First-principles data

Crystal, Space group, System, Method, Remark, Result
Ba₂Rh₃IrSn₄, P4̄m2, 193Ir Mössbauer spectrum, DFT (r2SCAN), -, Ir IS vs. Ir metal -0.43 mm/s
Y4Hf3ZrPb4, C2/m, on the lattice of Y4Hf3ZrSb4, hybrid DFT (HSE06), -, computed bandgap energy 0.00 eV
Sr₅CaS₆, C2/m, -, r2SCAN+rVV10, -, ΔE_hull 10 meV/atom; E_coh 5.01 eV atom⁻¹; mass per unit volume 3.50 g/cm3
Sc₃PdSi₃, C2/m, -, DFT (r2SCAN), -, free-carrier plasma energy without interband screening 2.58 eV; minimum unscreened plasma energy over polarizations 2.22 eV; lowest-energy plasmon 16.00 eV; solar absorptance of an opaque sample 49 %; visible light transmittance of a 10 nm film 28 %; width of the hyperbolic frequency range 0.00 eV
ordered Mg₀.₈Cd₀.₂S, I4̄m2, "Al at the Mg position, reduced coordinates (0, 0, 0.4), position 4e", hybrid DFT (HSE06), -, (+1/0) defect level above the top of the valence band 3.65 eV; donor ionization energy (+1/0) 0.09 eV
C₁₃H₈N₄O, P1̄, -, r2SCAN+rVV10, -, ΔE(VB1–VB2) 0.03 eV
Ag₂C₂O₅, P1, -, DFT (r2SCAN), -, B/G 4.63; vl 3.50 km s⁻¹; transverse wave speed cT 1.43 km s⁻¹; vm 1.62 km s⁻¹; Debye temperature (ΘD) 210 K; minimal lattice thermal conductivity (k_min) 0.67 W/m-K
Cs₂Sr₂BiAs, P4mm, -, r2SCAN+rVV10, -, n(As 4s) per atom summed over filled states 1.8; band center ε_4s − E_VBM of occupied As states -8.62 eV; n(As 4p) per atom summed over filled states 4.9; band center ε_4p − E_VBM of occupied As states -0.59 eV
BaZnGe, P63/mmc, -, hybrid DFT (HSE06), -, computed bandgap energy 0.00 eV
Pd₈AuIn₂, C2/m, -, DFT (r2SCAN), -, free-carrier plasma energy without interband screening 4.82 eV; minimum unscreened plasma energy over polarizations 4.28 eV; quasi-static Q_LSPR (−ε1/ε2) at 633 nm 0.47; solar absorptance of an opaque sample 35 %; visible light transmittance of a 10 nm film 28 %; width of the hyperbolic frequency range 0.00 eV
cesium fluoborate, Pnma, Si at the B position, r2SCAN with HSE06 band edges, -, emission bandwidth at 300 K for hole capture by a center of charge 0 1.14 eV
TbPtGe, Pnma, -, DFT (r2SCAN), -, free-carrier plasma energy without interband screening 4.06 eV; minimum unscreened plasma energy over polarizations 3.60 eV; lowest-energy plasmon 15.71 eV; solar absorptance of an opaque sample 50 %; visible light transmittance of a 10 nm film 34 %; width of the hyperbolic frequency range 0.00 eV
YTl₂BiSe₄, P2/m, -, DFT (r2SCAN), -, average volume per atom 29.7 Å3/atom
Ca₃Y₃Pd₄, Amm2, -, DFT (r2SCAN), -, Drude plasma energy ħΩ_p 2.60 eV; rms electron group velocity at EF 3.01 ×10⁵ m/s; resistivity–mean free path product (ρλ) 24.7 ×10⁻¹⁶ Ω m²; lowest free-carrier plasma energy 2.33 eV; plasma frequency along the direction where it is highest 2.92 eV; resistivity × MFP along the best axis 21.8 ×10⁻¹⁶ Ω m²
BaLu₂ZnO₅, Pnma, -, DFT (r2SCAN), -, shear elastic modulus 73 GPa; Young's modulus E 188 GPa
Y₄CuAl₁₂, Im3̄m, -, DFT (r2SCAN), "metallic, and in good metals electrons carry most of the heat", B/G 1.36; vl 6.52 km s⁻¹; transverse wave speed cT 3.98 km s⁻¹; vm 4.39 km s⁻¹; Debye temperature (ΘD) 493 K; minimal lattice thermal conductivity (k_min) 1.1 W/m-K
ZrTi4N2, R-3m, -, DFT (r2SCAN), -, N(EF) 0.93 per eV per atom
Ba2SrSnN, P4/mmm, -, r2SCAN+rVV10, -, slope of ln(magnetic moment) vs. ln(volume) 0.17; modulus of hydrostatic compression 40.3 GPa
Fe₁₄O₁₅, P1̄, -, r2SCAN+U, -, m*_DOS (electrons) 28 m0; CB effective density of states at 300 K 3.6e+21 cm^-3; splitting between the lowest CB and the next like-spin CB 0.00 eV; hole DOS mass mdh 31 m0; NV (300 K) 4.4e+21 cm^-3; splitting between the top valence band and the next same-spin band 0.00 eV
LaMg₉Zn₂, I4₁/amd, -, DFT (r2SCAN), -, width of the hyperbolic frequency range 0.00 eV; average interband ε₂ between 800 and 2500 nm 70
Ba₂RuInO₆, Fm3̄m, "Sn at the In position, 1/4 substitution", r2SCAN+rVV10, not the ground state, substitution energy 0.22 eV
ordered Mg₀.₇₅Hg₀.₂₅O, Pmn2₁, -, DFT (r2SCAN), -, static εr 8.4
La₈RhAg₂, C2/m, -, DFT (r2SCAN), -, N(EF) 0.97 per eV per atom
Ti₂Nb₄Al₃C₃, C2/c, -, DFT (r2SCAN), -, principal EFG component Vzz at the Ti site 1.56 ×10²¹ V/m²; EFG asymmetry parameter η at the Ti site 0.25; Ti quadrupolar coupling constant CQ (absolute value) 9.33 MHz; highest NQR transition frequency for Ti 1.99 MHz